Task: estimate the DFT-PBEsol result for MoTe$_{2}$ (space group Pnnm).
Answer: volume of the conventional unit cell (Z = 2) 138.6 Å³

Q: What does AM05 give for Sn$_{2}$Mn$_{3}$Zr$_{3}$ (space group P$\bar{6}$m2)?
A: The volume of the conventional unit cell (8 atoms) is 147.5 Å³.

Q: What does DFT (r2SCAN) give for NiFe$_{2}$V (space group F$\bar{4}$3m)?
A: The volume of the conventional unit cell (16 atoms) is 190.2 Å³.

Q: What does vdW-DF-cx give for ZnCdS$_{2}$ (space group I$\bar{4}$2d)?
A: The volume of the conventional unit cell is 360.6 Å³, the number of formula units Z is 4 and the volume per atom is 22.54 Å³.

Task: estimate the WC result for Hf$_{2}$BTe (space group R$\bar{3}$m).
Answer: volume of the conventional unit cell (hexagonal axes, 12 atoms) 223.2 Å³

Task: estimate the r2SCAN+SOC result for Zn$_{2}$CuNb (space group P4/mmm).
Answer: volume of the conventional unit cell 56.62 Å³ and number of atoms in the cell 4

Q: What does PET-MAD-S 1.6 (machine-learned potential) give for Nb$_{2}$TiHfN$_{4}$ (space group P2/m)?
A: The volume of the conventional unit cell (8 atoms) is 85.59 Å³.

Q: What does DFT-PBEsol give for NbSiC$_{2}$ (space group P6$_{3}$mc)?
A: The volume of the conventional unit cell (8 atoms) is 97.14 Å³.

Task: estimate the DFT-PBE result for PbSiGe$_{2}$ (space group P3m1).
Answer: volume of the conventional unit cell 108.2 Å³ and number of atoms in the cell 4

Task: estimate the DFT (r2SCAN) result for ReP (space group P2$_{1}$3).
Answer: volume of the conventional unit cell (Z = 4) 113.5 Å³ and volume per atom 14.19 Å³

Task: estimate the r2SCAN+rVV10 result for RhZrAs (space group F$\bar{4}$3m).
Answer: volume of the conventional unit cell (Z = 4) 222.0 Å³

Task: estimate the DFT-PBEsol result for Cs2SeSO5 (space group #1).
Answer: volume of the conventional unit cell (9 atoms) 213.7 Å³ and volume per atom 23.75 Å³

Task: estimate the r2SCAN+rVV10 result for Mo$_{2}$NbAg$_{2}$Te$_{6}$ (space group C2/m).
Answer: volume of the conventional unit cell (Z = 4) 1057 Å³

Q: What does r2SCAN+rVV10 give for α-SrCN2 (space group Pnma)?
A: The volume of the conventional unit cell (16 atoms) is 262.7 Å³.

Q: What does DFT-PBE give for CaF2-type NiSi$_{2}$?
A: The volume of the conventional unit cell (12 atoms) is 161.4 Å³.

Task: estimate the DFT (r2SCAN) result for Mn$_{4}$Y$_{3}$CaSrNaK$_{2}$O$_{16}$ (space group P2$_{1}$/m).
Answer: volume of the conventional unit cell 685.4 Å³ and number of atoms in the cell 56

Task: estimate the HSEsol result for MgPbSrH$_{6}$ (space group P3m1).
Answer: volume of the conventional unit cell 107.6 Å³ and number of atoms in the cell 9

Task: estimate the MACE-MPA-0 (machine-learned potential) result for SnCdNa$_{2}$Te$_{4}$ (space group I$\bar{4}$2m).
Answer: volume of the conventional unit cell (Z = 2) 516.2 Å³ and volume per atom 32.26 Å³

Q: What does DFT-PBEsol give for VTaK$_{2}$O$_{6}$ (space group Fm$\bar{3}$m)?
A: The volume of the conventional unit cell (40 atoms) is 469.4 Å³.

Task: estimate the rMS-RPBEl result for TlNO$_{3}$ (space group R3m).
Answer: volume of the conventional unit cell (hexagonal axes) 309.8 Å³, number of atoms in the cell 15 and volume per atom 20.65 Å³

Q: What does PET-OMat-S (machine-learned potential) give for VCu3 (space group Fm-3m)?
A: The volume of the conventional unit cell is 195.7 Å³, the number of atoms in the cell is 16 and the volume per atom is 12.23 Å³.

Task: estimate the DFT (r2SCAN) result for Ga$_{3}$Mn$_{2}$ (space group P$\bar{3}$m1).
Answer: volume of the conventional unit cell (Z = 1) 79.85 Å³ and volume per atom 15.97 Å³

Q: What does DFT-PBEsol give for VGa$_{3}$O$_{7}$ (space group R3m)?
A: The volume of the conventional unit cell (hexagonal axes) is 393.7 Å³ and the number of formula units Z is 3.

Task: estimate the DFT (r2SCAN) result for In$_{2}$Ag$_{3}$Cd$_{3}$ (space group Fmmm).
Answer: volume of the conventional unit cell (32 atoms) 645.2 Å³

Q: What does DFT (r2SCAN) give for AlIn$_{4}$P$_{5}$ (space group I$\bar{4}$)?
A: The volume of the conventional unit cell is 491.5 Å³ and the number of atoms in the cell is 20.

Q: What does DFT-PBEsol give for A15 GaNb$_{3}$?
A: The volume of the conventional unit cell (8 atoms) is 134.1 Å³.

Q: What does DFT (r2SCAN) give for Sn$_{2}$CuBa (space group Cmcm)?
A: The volume of the conventional unit cell is 438.6 Å³ and the number of atoms in the cell is 16.

Task: estimate the DFT (r2SCAN) result for IrYbB$_{4}$ (space group Cmmm).
Answer: volume of the conventional unit cell 240.5 Å³, number of formula units Z 4 and volume per atom 10.02 Å³

Q: What does DFT (r2SCAN) give for SrPbF4 (space group P4/mmm)?
A: The volume of the conventional unit cell (6 atoms) is 100.4 Å³.

Q: What does DFT (r2SCAN) give for half-Heusler NiZrGe?
A: The volume of the conventional unit cell is 200.9 Å³ and the number of formula units Z is 4.

Task: estimate the SevenNet-0+D3(BJ) (machine-learned potential) result for ScSb3Se2Te4 (space group R3m).
Answer: volume of the conventional unit cell (hexagonal axes, 30 atoms) 865.3 Å³ and volume per atom 28.84 Å³

Task: estimate the PET-OMAD-S (machine-learned potential) result for PbCdSSe (space group P3m1).
Answer: volume of the conventional unit cell (4 atoms) 110.1 Å³